Simulation summary

According to HSE, anti-K2NiF4-type Sr4P2O has a total spin moment of 0.00 μB per formula unit.
At the r²SCAN level, MgZrIrMn in #216 (remark: another spin order may be lower) shows a total spin moment of 4.0 μB per formula unit.
According to r²SCAN, LuY2CuO6 in P-1 has a total spin moment of 0.00 μB per formula unit.
At the r2SCAN+rVV10 level, HgBr2 in #166 shows a total spin moment of 0.00 μB per formula unit.